{"formula": "(111) SrCaSi₃ surface", "sg": "Cmcm, orthorhombic", "xc": "LDA", "surface energy γ [J/m²]": 0.8}
{"formula": "Sc2Co2Zn", "sg": "Immm", "case": "(100) surface, 5.9 Å film", "xc": "r²SCAN", "surface energy γ [J/m²]": 1.9}